DFT results

Within PBEsol, AsBi<sub>2</sub>PSc<sub>4</sub> (space group P2/m, monoclinic) is found to have an E<sub>form</sub> of -1.1 eV per atom.
Within r²SCAN+rVV10, a film of SrBiO<sub>3</sub>(10-1) on As<sub>2</sub>Se<sub>3</sub>(010) is found to have an ideal work of separation (W<sub>sep</sub>) of 0.54 J m⁻², a shortest interfacial contact distance of 1.73 Å and an interface dipole Δ of -0.98 eV.
Within r²SCAN, C<sub>2</sub>S<sub>2</sub>ScZr<sub>3</sub> (space group P3m1, trigonal) is found to have a bare plasma frequency ω<sub>pl</sub> of 3.15 eV, a square root of the mean-square Fermi velocity of 3.91 ×10⁵ m/s, a product of electrical resistivity ρ and carrier mean free path λ of 20.4 ×10⁻¹⁶ Ω m², a smallest principal plasma frequency of 1.77 eV, a ħω_p (max) of 3.65 eV and a resistivity–mean free path product along the best axis of 15.8 ×10⁻¹⁶ Ω m².
Within HSE06, TiF<sub>3</sub> (titanium fluoride) (space group C2/c, monoclinic) is found to have a size of the largest magnetic moment inside any titanium atomic sphere of 0.72 Bohr magnetons.
Within r²SCAN, Cu<sub>2</sub>ZnO<sub>4</sub> (copper zinc oxide) (space group P-1, triclinic) is found to have a conduction-band density-of-states effective mass of 2.3 mₑ, an effective DOS N<sub>c</sub> (T = 300 K) of 8.8e+19 cm⁻³, an energy separation between the two lowest conduction bands of 0.25 eV, an effective hole mass of 2.2 mₑ, a hole DOS effective mass of 2.3 mₑ and an effective valence band density of states (300 K) of 8.8e+19 cm⁻³.
triclinic As<sub>3</sub>Ca<sub>5</sub>FO<sub>12</sub> apatite was studied in r²SCAN, where its electron effective mass in a direction tilted 8 degrees from the perpendicular to the ab plane equals 0.48 mₑ, its effective mass of electrons at an angle of 5° to the crystallographic b axis equals 0.50 mₑ and its electron effective mass at 5° from the normal to the bc plane equals 0.55 mₑ.
Within r²SCAN, crystalline Ru3Zr on amorphous HfO2 with 2 O/nm² between them (remark: a learned potential made the glass) is found to have a workfunction of the detached gate metal of 4.211 eV and a work per unit area to separate the interface without relaxation of 3.460 J m⁻².
the V-Co-Ir-Ga compound VCoIrGa (space group F-43m, cubic) was studied in r²SCAN, where its d(log moment)/d(log volume) equals 0.24 and its bulk modulus −V(∂P/∂V) equals 229 GPa.
O<sub>F</sub> in BaF<sub>2</sub>O<sub>5</sub>TeW (space group P2<sub>1</sub>/c, monoclinic) (crystallographic site 4e, x/a = 0.42, y/b = 0.03, z/c = 0.6) was studied in r²SCAN with HSE06 band edges, where its no. of unpaired e⁻ (charge +1) equals 0.00, its no. of unpaired e⁻ (charge 0) equals 1 and its no. of unpaired e⁻ (charge -1) equals 0.00.
the Co-Zn-Sn compound CoZnSn (space group Cmcm, orthorhombic) was studied in r²SCAN, where its stiffness matrix element C<sub>44</sub> equals 64.3 GPa, its stiffness matrix element C<sub>55</sub> equals 99.5 GPa and its stiffness matrix element C<sub>66</sub> equals 72.7 GPa.
Within HSE06, a random mixed crystal of CaV<sub>0.25</sub>Zr<sub>0.75</sub>O<sub>3</sub> (space group Pnma, orthorhombic) is found to have a calculated energy band gap of 2.8 eV.
Within r²SCAN, SrCa<sub>2</sub>Pd<sub>7</sub>B<sub>2</sub> (strontium calcium palladium boride) (space group R-3m, rhombohedral) is found to have a ρλ along the worst axis of 40.6 ×10⁻¹⁶ Ω m².
Within r²SCAN, VMo2Al (space group Ama2) is found to have a bare Drude plasma energy of 2.45 eV, a minimum unscreened plasma energy over polarizations of 2.30 eV, a lowest plasmon energy of 21.49 eV, a solar absorptance of an opaque sample of 38 %, a visible light transmittance of a 10 nm film of 14 % and a width of the hyperbolic region of 0.00 eV.
Within Boltzmann equation in PET-MAD, on a structure that the potential relaxed and DFT didn't, Ag<sub>3</sub>In<sub>3</sub>La<sub>6</sub>Se<sub>16</sub>Zn (space group R3c, rhombohedral) (temperature: 300) is found to have a mean phonon thermal conductivity κ<sub>ph</sub> at 300 K from the Peierls-Boltzmann equation with a learned interatomic potential of 0.42 W/m·K, a BTE-calculated κ<sub>latt</sub> in the direction of easiest heat flow at 300 K (ML interatomic potential) of 0.44 W/m·K, a smallest eigenvalue of κ<sub>lat</sub> (ML potential, phonon BTE, T = 300 K) of 0.41 W/m·K, a highest-to-lowest directional ratio of lattice thermal conductivity κ<sub>l</sub> at 300 K obtained by solving the BTE with a machine learning potential (MLP) of 1.06, a direction-averaged LTC in the isotopically pure limit at 300 K (MLP-based phonon BTE) of 0.42 W/m·K and an average phonon broadening relative to mode frequency at 300 K from the BTE with a machine-learning force field of 6.46 %.
Within r²SCAN, N<sub>O</sub> (site 2 of 3) in O<sub>8</sub>P<sub>2</sub>RbTa (space group C2/m, monoclinic) (substituted fraction x = 1/24) is found to have a total spin moment per cell of 1 Bohr magnetons and a largest local spin magnetic moment μ<sub>spin</sub> of 0.550 Bohr magnetons.
the zinc blende CSi(100) surface (outermost layer C, subsurface Si, from the bulk band edges) was studied in HSE06, where its surface electron affinity (EA) equals 4.1 eV. Measurements on CSi (cubic, F-43m) find a surface electron affinity of 4 eV (300 K, electron photoemission).
Within r²SCAN+rVV10 with HSE06 band edges, interstitial K in K4BeP2 (space group R-3m) is found to have a charge-state transition level (+1/0) referenced to the VBM of 1.81 eV and a charge-state transition level (+1/0) under the CBM of 0.08 eV.
a-Hf<sub>0.64</sub>Sc<sub>0.28</sub>Al<sub>0.08</sub>O<sub>x</sub>N<sub>y</sub> (N/(N+O) = 0.22) was studied in r²SCAN+rVV10 (remark: a learned potential made the glass; this method failed its lab check; its conductivities tend to be low), where its Allen–Feldman thermal conductivity κ<sub>AF</sub> at T = 100 K equals 0.388 W/m·K, its Allen–Feldman thermal conductivity κ<sub>AF</sub> at T = 150 K equals 0.546 W/m·K, its Allen–Feldman thermal conductivity κ<sub>AF</sub> at T = 200 K equals 0.667 W/m·K, its Allen–Feldman thermal conductivity κ<sub>AF</sub> at T = 250 K equals 0.756 W/m·K, its Allen–Feldman thermal conductivity κ<sub>AF</sub> at T = 400 K equals 0.900 W/m·K and its Allen–Feldman thermal conductivity κ<sub>AF</sub> at T = 500 K equals 0.944 W/m·K.
Within r²SCAN, the Pd-Pt-Cu compound Pd<sub>4</sub>Pt<sub>3</sub>Cu<sub>2</sub> (space group C2/m, monoclinic) is found to have an Im ε<sub>inter</sub> at ħω = 0.5 eV of 191, an Im ε<sub>inter</sub> at ħω = 0.75 eV of 110, an Im ε<sub>inter</sub> at ħω = 1 eV of 62, an Im ε<sub>inter</sub> at ħω = 1.25 eV of 41, an Im ε<sub>inter</sub> at ħω = 1.5 eV of 30 and an Im ε<sub>inter</sub> at ħω = 2 eV of 19.
Within r²SCAN, WPb3S4Se4 (space group R3m) (on the lattice of WSn3S4Se4) is found to have a reflectance at 589 nm of 43.71 %, a 589 nm refractive index of 2.364, an extinction coefficient k at 589 nm of 2.341, a 193 nm refractive index of 1.743 and an extinction coefficient k at 193 nm of 2.462.
Within HSE06, MgZnScAlS5 (space group P3m1) is found to have a calculated lowest direct bandgap of 1.87 eV.
Within r²SCAN, O<sub>6</sub>PtTeZn (space group P-31c, trigonal) is found to have a mean on-site force constant Φ<sub>ii</sub> of Zn of 85 N/m, a mean on-site force constant Φ<sub>ii</sub> of Pt of 755 N/m, a mean on-site force constant Φ<sub>ii</sub> of Te of 676 N/m and a mean on-site force constant Φ<sub>ii</sub> of O of 251 N/m.
Within r²SCAN, the Na-Ag-Cd compound Na<sub>2</sub>Ag<sub>3</sub>Cd (space group R-3m, rhombohedral) is found to have an Ag 4d partial density of states at the Fermi level per eV per Ag atom of 0.033 and a Cd 4d partial density of states at the Fermi level per eV per Cd atom of 0.005.
MnWMoO<sub>6</sub> (manganese tungsten molybdenum oxide) (space group Pc, monoclinic) was studied in r²SCAN+U, where its Curie transition temperature equals 101 K, its mean-field transition temperature T<sub>MF</sub> equals 154 K, its T<sub>CW</sub> equals -48 K, its magnon band width equals 52 meV, its spin-wave stiffness equals 102 meV Å² and its exchange stiffness equals 1.2 pJ/m.